Calculated properties

HSE06+D3(BJ) run on TaFeTe3 (#11) (remark: other calculations of this phase find no net moment) finished: total magnetic moment = 2.83 μB/formula unit
r2SCAN run on MgEu2Cl6 (#147) finished: magnetic moment = 14.00 μB/formula unit
r2SCAN run on Rb3ZnH5 (I4/mcm) finished: net magnetic moment = 0.00 μB per formula unit
r2SCAN run on MoPd4 (R-3m) finished: total magnetic moment = 0.00 μB/formula unit
PBE run on OsBa2C2 (#164) finished: total spin moment = 0.00 μB/formula unit
PBEsol run on VPSiO (Pmc21) (remark: not the ground state) finished: magnetic moment = 0.54 μB per formula unit
PBE run on NbMoB4 (P6/mmm) finished: total spin moment = 0.00 μB/formula unit
r2SCAN run on Co3H2 (#163) finished: total magnetic moment = 4.94 μB/formula unit
r²SCAN+rVV10 run on AlNdLa2Br3 (#123) (remark: 4f moments left out) finished: magnetic moment per formula unit = 0.00 μB
r2SCAN run on Zr2PO2 (#164) finished: net magnetic moment = 0.00 μB/formula unit
BEEF-vdW run on MoCdF6 (#148) finished: total magnetic moment = 2.0 μB/formula unit
r²SCAN+rVV10 run on CuTiHf (#129) finished: magnetic moment = 0.00 μB/formula unit